DFT results

formula, symmetry, functional, remark, result
Cu7Ni3, "R-3m, #166", r²SCAN+rVV10, -, rigidity modulus 73 GPa; Young's modulus 195 GPa
Al5Pt4La2, "Fmmm, #69", r²SCAN, -, rigidity modulus 52.2 GPa; Young's modulus 137 GPa; Poisson's ratio 0.31; ρ 9.28 g/cm³; bulk modulus −V(∂P/∂V) 122 GPa; universal anisotropic index 0.18
Bi2Gd3O8, "Cm, #8", r²SCAN, has imaginary modes; without LO-TO splitting, ω_max(Γ) 562 1/cm
SnHgPb2Te4, "P4mm, #99", LDA, without LO-TO splitting, ω_max(Γ) 112 1/cm
NbTi4La3Ba3O18, "R3m, #160", r²SCAN, -, electron effective mass m* 2.50 m_e
szmikite (MnSO4·H2O), -, r²SCAN+U, -, distance between the nearest hydrogen and oxygen atoms 0.99 angstrom; distance between the nearest sulfur and oxygen atoms 1.47 angstrom; distance between the nearest manganese and oxygen atoms 2.13 angstrom
melt-quenched amorphous In12Ge11Sb18Te59 (at.%), -, r²SCAN, a learned potential made the glass, static dielectric constant ε_0 40.572
Zr2HfN, "C2221, #20", r²SCAN+rVV10, -, E_f -1.1 eV per atom